DFT results

With SevenNet-l3i5 (machine-learned potential), we obtain for ordered IrGe0.125Si0.875 [R3] a cell volume V (hexagonal axes, 48 atoms) of 655.6 Å³.
Calculations on LiSiNO [R3m] with SevenNet-l3i5 (machine-learned potential) yield a volume of the conventional unit cell (hexagonal axes) of 116.4 Å³ and a number of atoms in the cell of 12.
Calculations on cubic caesium iodide with MS2 yield a volume of the unit cell of 98.86 Å³, a number of atoms in the cell of 2 and a volume per atom of 49.43 Å³.
Calculations on ZnCdN12 [P1] with r2SCAN yield a unit cell volume of 211.0 Å³ and a number of formula units Z of 1.
Calculations on In2PAs [Pmn21] with r2SCAN yield a unit cell volume of 216.5 Å³ and a number of formula units Z of 2.
Calculations on Mg2Ge2As3P [C2] with r2SCAN yield a cell volume V of 383.0 Å³ and a number of formula units Z of 2.
Calculations on InSbSe2 [P4/mmm] with GAM yield a unit cell volume of 115.3 Å³, a number of atoms in the cell of 4 and a volume per atom of 28.81 Å³.
With ωB97X, we obtain for Ba2OsN2 [I4/mmm] a volume of the unit cell (10 atoms) of 236.6 Å³ and a volume per atom of 23.66 Å³.
Calculations on TaWCN [Pmm2] with PBEsol yield a conventional cell volume of 42.02 Å³ and a number of atoms in the cell of 4.
With r²SCAN+U, we obtain for TlFeF4 [P4/mmm] a unit-cell volume (6 atoms) of 96.30 Å³ and a volume per atom of 16.05 Å³.
With PBE+U, we obtain for Cs2Ni3MnF12 [R-3m] a unit cell volume (hexagonal axes, 54 atoms) of 852.7 Å³ and a volume per atom of 15.79 Å³.
Calculations on Ba2SnTiO6 [P4/mmm] with MACE-MPA-0 (machine-learned potential) yield a cell volume of 138.4 Å³, a number of formula units Z of 1 and a volume per atom of 13.84 Å³.
Calculations on SiO2 [C2] with non-SCC DFTB (tight binding) yield a unit cell volume of 388.9 Å³ and a number of formula units Z of 8.
Calculations on CaTaO2 [C2/m] with PBEsol yield a volume of the unit cell of 91.94 Å³ and a number of formula units Z of 2.
Calculations on MgScInAl [Pmmm] with r²SCAN+D3(BJ)-ATM yield a unit cell volume (4 atoms) of 79.50 Å³.
Calculations on CrRhSbO6 [P42nm] with r²SCAN+U yield a cell volume (Z = 2) of 191.7 Å³.